First-principles data

Crystal & Space group & System & Theory & Result \\
\hline
EuAl3CmO7 & Cmm2 & - & r²SCAN & electronic density of states at the Fermi level N(E$_{F}$) 0.049 per eV per atom \\
orthorhombic ordered Cd$_{0.75}$Zn$_{0.25}$O & Pmn2$_{1}$ & Li$_{\mathrm{Cd}}$ defect, Wyckoff 4b, (x, y, z) = (0.25, 0.33, 0.5) & r2SCAN with HSE06 band edges & no. of unpaired electrons for defect charge +1 0.00; no. of unpaired electrons for defect charge 0 1; no. of unpaired electrons for defect charge -1 0.00 \\
rhombohedral Cu3 Fe2 Mg1 O8(11-20) slab & R-3m & outermost layer half a layer of Cu$_{2}$O$_{4}$, subsurface CuMgFe$_{2}$O$_{4}$ & r²SCAN & work function φ 5.42 eV \\
tetragonal As1 Ba1 Ca2 Sb1 & P4mm & - & r²SCAN & r2SCAN-calculated gap in the absence of spin-orbit effects 1.89 eV \\
tetragonal Co1 Rh4 Sc5 & P4/mmm & - & r2SCAN+SOC & orbital moment per Co atom (M ∥ c) 0.039 μB; Co orbital moment for magnetization along the a axis 0.040 μB \\
orthorhombic lead sulfide & Pnma & - & HSE06+SOC & undoped electrical conductivity over relaxation time at 600 K 1.9e-05 ×10¹⁸ per Ω m s; undoped electrical conductivity over relaxation time at 900 K 0.0030 ×10¹⁸ per Ω m s \\
tetragonal Ca1 Cu1 Pt1 Si2 & I-4m2 & - & MS1 & volume 16.7 Å^3/atom \\
triclinic Al4 Au1 Cu3 Te8 & P1 & - & r2SCAN+rVV10 & E$_{f}$ -0.37 eV/atom \\
rhombohedral Ca2 Hf7 O16 & R-3 & - & G0W0 from r2SCAN, with spin-orbit coupling where it matters, at 300 K & valence-band density of states mass from G₀W₀ 3.93 m_e \\
cinnabar-type mercuric oxide & - & (10-10)-plane biaxial strain: -0.75% & rev-vdW-DF2 & E$_{strained}$ − E$_{unstrained}$ 0.525 meV atom⁻¹; average in-plane stress (tensile positive) -0.502 GPa \\
BiMg3O5 & P1 & - & r2SCAN+rVV10 & density ρ 5.41 g/cm^3; formation energy with respect to competing phases 153 meV atom⁻¹; atomization energy per atom 4.73 eV/atom \\
hexagonal In1 Nd1 Rh1 & P-62m & - & r²SCAN & K$_{0}$ 98 GPa \\